Simulation summary

AgF8Ra2 [#71] | HSE06 hybrid DFT | theoretical minimum direct band gap 2.81 eV | theoretical energy gap including spin-orbit interaction 2.78 eV
GeNiO4Zn [#91] | r2SCAN+U | theoretical minimum direct band gap 2.64 eV
GeB2O5 [P21/c] | HSE06 hybrid DFT | theoretical minimum direct band gap 5.74 eV | theoretical energy gap including spin-orbit interaction 5.71 eV | calculated density 3.95 g cm⁻³ | E_compound − E_competing phases 134 meV/atom
Cd5SSe4 [#160] | HSE06 hybrid DFT | theoretical minimum direct band gap 1.51 eV
Cl4Ga [#12] | HSE06 hybrid DFT | theoretical minimum direct band gap 4.50 eV | theoretical energy gap including spin-orbit interaction 4.44 eV
Ga2O5Si [#36] | r2SCAN meta-GGA | theoretical minimum direct band gap 3.38 eV
F8Li2NbSr [#82] | HSE06 hybrid DFT | theoretical minimum direct band gap 3.29 eV
FeNa3O8Tl3 [#12] | HSE06 hybrid DFT | theoretical minimum direct band gap 1.99 eV | theoretical energy gap including spin-orbit interaction 2.00 eV
FeGeLi4O6 [#5] | HSE06 hybrid DFT | theoretical minimum direct band gap 1.82 eV
Ga2InTe3 [#12] | r2SCANh | theoretical minimum direct band gap 1.89 eV | theoretical energy gap including spin-orbit interaction 1.79 eV | calculated density 5.20 g cm⁻³ | E_compound − E_competing phases 18 meV/atom
HNaO6P2 [#15] | HSE06 hybrid DFT | theoretical minimum direct band gap 7.37 eV | theoretical energy gap including spin-orbit interaction 7.35 eV
Cl6NaV2 [#12] | HSE06 hybrid DFT | theoretical minimum direct band gap 1.04 eV